Computed values

DFT (PBEsol) run on orthorhombic Nb4W2Si3Ge (space group #38) finished: volume of the unit cell (20 atoms) = 305.3 Å³
PBE+SOC run on bcc molybdenum finished: volume of the unit cell (2 atoms) = 31.74 Å³, volume per atom = 15.87 Å³
PET-OMat-S (machine-learned potential) run on tetragonal Ga2Se2Te (space group #109) finished: volume of the unit cell = 606.8 Å³, number of formula units Z = 4
r²SCAN+rVV10 run on RbYZnCl6 (space group P-31c) finished: volume of the unit cell (Z = 2) = 541.4 Å³
r²SCAN+rVV10 run on ZrTe4 (space group P4/mcc) finished: volume of the unit cell = 315.2 Å³, number of formula units Z = 2
DFT (PBEsol) run on brannerite cadmium metavanadate finished: volume of the unit cell (18 atoms) = 211.0 Å³
r2SCAN meta-GGA run on hexagonal Sr2AlAsO6 (space group #186) finished: volume of the unit cell (Z = 2) = 228.6 Å³
SCAN run on hexagonal cadmium selenide (CdSe) (space group #194) finished: volume of the unit cell = 92.81 Å³, number of formula units Z = 2, volume per atom = 23.20 Å³
TPSS run on hexagonal V2NSb (space group #194) finished: volume of the unit cell (Z = 2) = 106.8 Å³
DFT (PBEsol) run on cubic manganese disilicide (MnSi2) (space group #225) finished: volume of the unit cell = 161.4 Å³, number of formula units Z = 4
PET-OMat-S (machine-learned potential) run on tetragonal calcium disilicide finished: volume of the unit cell = 251.7 Å³, number of atoms in the cell = 12
r2SCAN meta-GGA run on Chevrel phase YbMo6Se8 finished: volume of the unit cell (hexagonal axes, 45 atoms) = 936.9 Å³
r2SCAN meta-GGA run on hexagonal tungstic oxide (WO3) (space group #173) finished: volume of the unit cell = 96.38 Å³, number of formula units Z = 2
PET-MAD-S 1.6 (machine-learned potential) run on YZn3Al4 (space group P4/mmm) finished: volume of the unit cell (8 atoms) = 142.7 Å³
HSE06 hybrid DFT run on kotoite-type nickel orthoborate finished: volume of the unit cell (22 atoms) = 200.2 Å³, volume per atom = 9.100 Å³
r2SCAN meta-GGA run on tetragonal Ag2O(SO4)2 (space group #109) finished: volume of the unit cell = 929.2 Å³, number of formula units Z = 4
r2SCAN meta-GGA run on Dy2O2Te (space group I4/mmm) finished: volume of the unit cell (Z = 2) = 190.6 Å³
r2SCAN meta-GGA run on orthorhombic Mn3Os13 (space group #38) finished: volume of the unit cell = 444.2 Å³, number of atoms in the cell = 32, volume per atom = 13.88 Å³
r2SCAN meta-GGA run on orthorhombic HfZr2Pt3Sn3 (space group #38) finished: volume of the unit cell = 356.8 Å³, number of atoms in the cell = 18, volume per atom = 19.82 Å³
MACE-MPA-0 (machine-learned potential) run on orthorhombic TaWGe4 (space group #65) finished: volume of the unit cell = 190.8 Å³, number of formula units Z = 2, volume per atom = 15.90 Å³
r2SCAN meta-GGA run on tetragonal diiron phosphide (Fe2P) (space group #140) finished: volume of the unit cell (12 atoms) = 134.9 Å³, volume per atom = 11.25 Å³
PBE+U run on Rb4Fe3HgF12 (space group R-3m) finished: volume of the unit cell (hexagonal axes) = 1055 Å³, number of atoms in the cell = 60
MACE-MPA-0 (machine-learned potential) run on tetragonal La2Ir4Si4ON (space group #123) finished: volume of the unit cell (12 atoms) = 194.9 Å³
MS1 run on trigonal Pt2Zn2Si (space group #164) finished: volume of the unit cell (Z = 1) = 76.84 Å³